First-principles data

[r2SCAN shifted to the HSE06 gap] NaPdIO6 (P312): n(E ⊥ c) at 589 nm = 2.39, refractive index at 589 nm for light polarized along c = 2.00
[r2SCAN shifted to the HSE06 gap] ordered Sc0.25Al0.75N (Cm): refractive index n for 589 nm light polarised at 26° to the c axis = 2.17, refractive index n along [010] at λ = 589 nm = 2.19, index of refraction at 55° to the a-axis for a wavelength of 589 nm = 2.22